Simulation summary

1. CePuH2Cl4 (space group P-6m2): r2SCAN+rVV10 mean Bader basin volume (Ce) 18.5 Å³, mean Bader basin volume (Pu) 19.1 Å³, mean Bader basin volume (H) 7.4 Å³, mean Bader basin volume (Cl) 29.6 Å³
2. 2H-tungsten diselenide, pair made of a Mo atom occupying a W lattice site and a W vacancy defect: HSE06 binding energy (positive if they attract) (Mo_W(0) + v_W(0) → Mo_W–v_W(0)) 0.01 eV, binding energy (positive if they attract) (Mo_W(0) + v_W(-1) → Mo_W–v_W(-1)) 0.03 eV, binding energy (positive if they attract) (Mo_W(0) + v_W(-2) → Mo_W–v_W(-2)) 0.05 eV, binding energy (positive if they attract) (Mo_W(0) + v_W(-3) → Mo_W–v_W(-3)) 0.10 eV